{"compound": "Ti2PtCu3", "space_group": "No. 70", "method": "DFT (r2SCAN)", "ħω_p (intraband, unscreened) [eV]": 2.28, "lowest principal unscreened plasma frequency [eV]": 1.85, "lowest plasmon energy ħω_pl [eV]": 13.08, "solar absorptance at zero transmittance [%]": 44, "T_vis of a 10 nm film [%]": 22, "hyperbolic bandwidth [eV]": 0.00}
{"compound": "Ge3Pb5", "space_group": "No. 160", "method": "r2SCAN+rVV10", "remark": "doubtful: it includes the strain energy of another functional's geometry", "formation energy [eV atom⁻¹]": 0.31}
{"compound": "Eu(SeO3)Br", "space_group": "No. 62", "method": "r2SCAN shifted to the HSE06 gap", "theoretical onset energy in excess of the band gap Eg [eV]": 0.01, "photon energy at which the direct absorption coefficient reaches 10 μm⁻¹ [eV]": 2.28, "α_direct at λ = 589 nm [per μm]": 0.00, "ideal PCE at 0.5 μm absorber thickness (direct transitions only) [%]": 17.1}
{"compound": "AgPbSeF", "space_group": "No. 129", "method": "N12", "formation energy [eV atom⁻¹]": -1.04}